Formula, Symmetry, Method, Result
Ga3ZnIr4La2, "P-4m2, #115", DFT-r2SCAN, field gradient Vzz (La) -0.67 ×10²¹ V/m²; quadrupole coupling size (La) 3.36 MHz; highest NQR line (La) 0.669 MHz; field gradient Vzz (Zn) 0.42 ×10²¹ V/m²; field gradient's asymmetry (Zn) 0.00
FrCoS2O8, "P-1, #2", r2SCAN+U, field gradient Vzz (Fr) 6.11 ×10²¹ V/m²; field gradient's asymmetry (Fr) 0.35; field gradient Vzz (Co) 17.5 ×10²¹ V/m²; field gradient's asymmetry (Co) 0.15; quadrupole coupling size (Co) 178 MHz; highest NQR line (Co) 38.0 MHz
CuGdCaS3, "Cmcm, #63", DFT-r2SCAN, field gradient Vzz (Ca) -1.69 ×10²¹ V/m²; field gradient's asymmetry (Ca) 0.68; quadrupole coupling size (Ca) 1.67 MHz; highest NQR line (Ca) 0.340 MHz; field gradient Vzz (Gd) 5.22 ×10²¹ V/m²; field gradient's asymmetry (Gd) 0.23
Ag2MnAlSe4, I-4, r2SCAN+rVV10, field gradient Vzz (Mn) -0.85 ×10²¹ V/m²; field gradient's asymmetry (Mn) 0.00; quadrupole coupling size (Mn) 6.75 MHz; highest NQR line (Mn) 2.03 MHz; field gradient Vzz (Al) -0.09 ×10²¹ V/m²; field gradient's asymmetry (Al) 0.00
CrN6H18I7, "C2/m, #12", r2SCAN+U+rVV10, field gradient Vzz (Cr) -1.13 ×10²¹ V/m²; field gradient's asymmetry (Cr) 0.17; quadrupole coupling size (Cr) 4.08 MHz; highest NQR line (Cr) 2.05 MHz
M23C6-type Cr21Mo2C6, -, DFT-r2SCAN, field gradient Vzz (Mo) -0.60 ×10²¹ V/m²; field gradient's asymmetry (Mo) 0.78; quadrupole coupling size (Mo) 0.319 MHz; highest NQR line (Mo) 0.088 MHz; field gradient Vzz (C) 0.49 ×10²¹ V/m²; field gradient's asymmetry (C) 0.23
C17H10FN3O2, "P-1, #2", r2SCAN+rVV10, field gradient Vzz (F) 27.0 ×10²¹ V/m²; field gradient's asymmetry (F) 0.17
Ga2Cu6Ca, "P4/mmm, #123", DFT-r2SCAN, field gradient Vzz (Ca) -0.03 ×10²¹ V/m²
Pt4Pd3Ti, "I4/mmm, #139", DFT-r2SCAN, field gradient Vzz (Ti) -1.46 ×10²¹ V/m²; field gradient's asymmetry (Ti) 0.00; quadrupole coupling size (Ti) 8.69 MHz; highest NQR line (Ti) 1.86 MHz
InPt2SrSi, "P4/nmm, #129", DFT-r2SCAN, field gradient Vzz (Sr) 4.04 ×10²¹ V/m²; field gradient's asymmetry (Sr) 0.00; quadrupole coupling size (Sr) 29.8 MHz; highest NQR line (Sr) 4.96 MHz; field gradient Vzz (In) -5.05 ×10²¹ V/m²; field gradient's asymmetry (In) 0.00
IrSHSe, "P3m1, #156", r2SCAN+rVV10, field gradient Vzz (S) 9.75 ×10²¹ V/m²; field gradient's asymmetry (S) 0.00; quadrupole coupling size (S) 16.4 MHz; highest NQR line (S) 8.18 MHz
YPd2Zn3, P6/mmm, DFT-r2SCAN, field gradient Vzz (Y) 10.2 ×10²¹ V/m²; field gradient's asymmetry (Y) 0.00; field gradient Vzz (Zn) 5.71 ×10²¹ V/m²; field gradient's asymmetry (Zn) 0.74; quadrupole coupling size (Zn) 16.9 MHz; highest NQR line (Zn) 4.65 MHz
PtPdNiCr, "I-4m2, #119", DFT-r2SCAN, field gradient Vzz (Cr) 1.66 ×10²¹ V/m²; field gradient's asymmetry (Cr) 0.30; quadrupole coupling size (Cr) 6.01 MHz; highest NQR line (Cr) 3.05 MHz; field gradient's asymmetry (Ni) 0.78
PdCdRbF6, "Imma, #74", DFT-r2SCAN, field gradient Vzz (Rb) -2.32 ×10²¹ V/m²; field gradient's asymmetry (Rb) 0.64; quadrupole coupling size (Rb) 7.48 MHz; highest NQR line (Rb) 3.99 MHz; field gradient Vzz (Cd) -12.7 ×10²¹ V/m²; field gradient's asymmetry (Cd) 0.08
Mn2RuC6N6, "P-31m, #162", DFT-r2SCAN, field gradient Vzz (Mn) 0.195 ×10²¹ V/m²; field gradient's asymmetry (Mn) 0.00; quadrupole coupling size (Mn) 1.55 MHz; highest NQR line (Mn) 0.466 MHz; field gradient Vzz (Ru) -2.93 ×10²¹ V/m²; field gradient's asymmetry (Ru) 0.00
LaSr2Se3, "P-3m1, #164", r2SCAN+rVV10, field gradient Vzz (Sr) -0.42 ×10²¹ V/m²; field gradient's asymmetry (Sr) 0.00; quadrupole coupling size (Sr) 3.13 MHz; highest NQR line (Sr) 0.522 MHz; field gradient Vzz (La) -0.03 ×10²¹ V/m²
CeAgRbCl6, "P-31c, #163", r2SCAN+rVV10, field gradient Vzz (Rb) -2.27 ×10²¹ V/m²; field gradient's asymmetry (Rb) 0.00; quadrupole coupling size (Rb) 7.33 MHz; highest NQR line (Rb) 3.66 MHz; field gradient Vzz (Ag) 0.84 ×10²¹ V/m²; field gradient's asymmetry (Ag) 0.00
La2Ni2In, Pbam, DFT-r2SCAN, field gradient Vzz (In) -6.28 ×10²¹ V/m²; field gradient's asymmetry (In) 0.99; quadrupole coupling size (In) 117 MHz; highest NQR line (In) 17.9 MHz
LaCdSnH, P4/nmm, DFT-r2SCAN, field gradient Vzz (La) 5.59 ×10²¹ V/m²; field gradient's asymmetry (La) 0.00; quadrupole coupling size (La) 27.9 MHz; highest NQR line (La) 5.97 MHz; field gradient Vzz (Cd) -4.61 ×10²¹ V/m²; field gradient's asymmetry (Cd) 0.00
Ca4Mg3Al, P4/mmm, DFT-r2SCAN, field gradient Vzz (Al) -0.67 ×10²¹ V/m²; field gradient's asymmetry (Al) 0.00; quadrupole coupling size (Al) 2.37 MHz; highest NQR line (Al) 0.712 MHz
Sr5Zn2Sn5, C2/m, DFT-r2SCAN, field gradient Vzz (Zn) 9.23 ×10²¹ V/m²; field gradient's asymmetry (Zn) 0.05; quadrupole coupling size (Zn) 27.2 MHz; highest NQR line (Zn) 8.16 MHz
In3Zn5Ba2, "P-4m2, #115", DFT-r2SCAN, field gradient Vzz (Ba) 1.68 ×10²¹ V/m²; field gradient's asymmetry (Ba) 0.92; quadrupole coupling size (Ba) 9.61 MHz; highest NQR line (Ba) 5.44 MHz
Rb3Sc2HfTe6, C2/m, r2SCAN+rVV10, field gradient Vzz (Sc) -0.64 ×10²¹ V/m²; field gradient's asymmetry (Sc) 0.04; quadrupole coupling size (Sc) 3.41 MHz; highest NQR line (Sc) 0.731 MHz; field gradient Vzz (Hf) -2.85 ×10²¹ V/m²; field gradient's asymmetry (Hf) 0.07
InYLa2, "P4/mmm, #123", DFT-r2SCAN, field gradient Vzz (La) 12.4 ×10²¹ V/m²; field gradient's asymmetry (La) 0.77; quadrupole coupling size (La) 62.0 MHz; highest NQR line (La) 12.4 MHz; field gradient Vzz (Y) 3.20 ×10²¹ V/m²; field gradient's asymmetry (Y) 0.00